Computed values

With r²SCAN, we obtain for Ni2YCaSi4 in Amm2 (remark: metallic, and in good metals electrons carry most of the heat) a ratio of bulk to shear moduli (K/G) of 1.71, a longitudinal elastic wave velocity (vl) of 6.72 km s⁻¹, a S-wave velocity VS of 3.85 km s⁻¹, an average speed of sound of 4.28 km s⁻¹, a Debye temperature of 502 K and a κph,min of 1.2 W/(m·K).
With r²SCAN, we obtain for CuPtCoTi in Pmmm (remark: metallic, and in good metals electrons carry most of the heat) a ratio of bulk to shear moduli (K/G) of 1.90, a longitudinal elastic wave velocity (vl) of 5.06 km s⁻¹, a S-wave velocity VS of 2.81 km s⁻¹, an average speed of sound of 3.13 km s⁻¹, a Debye temperature of 396 K and a κph,min of 1.1 W/(m·K).
With r²SCAN, we obtain for ZnO in R3m a ratio of bulk to shear moduli (K/G) of 3.59, a longitudinal elastic wave velocity (vl) of 6.00 km s⁻¹, a S-wave velocity VS of 2.70 km s⁻¹, an average speed of sound of 3.05 km s⁻¹, a Debye temperature of 398 K and a κph,min of 1.2 W/(m·K). As measured, ZnO (P63mc) has a longitudinal speed of sound of 6350 m/s, or 6.35 km/s. As measured, ZnO (wurtzite, P63mc) has a transverse speed of sound of 2945 m/s, or 2.945 km/s and a Debye temperature of 416 K (calorimetric, low-temperature limit).
Calculations on Co4Mn3Ge in I4/mmm with r²SCAN (remark: metallic, and in good metals electrons carry most of the heat) yield a ratio of bulk to shear moduli (K/G) of 1.78, a longitudinal elastic wave velocity (vl) of 6.50 km s⁻¹, a S-wave velocity VS of 3.69 km s⁻¹, an average speed of sound of 4.10 km s⁻¹, a Debye temperature of 541 K and a κph,min of 1.5 W/(m·K).